DFT results

* SnTiZr₂Te₈ (P2/m): DFT (PBE) unit cell volume (12 atoms) 385.1 Å³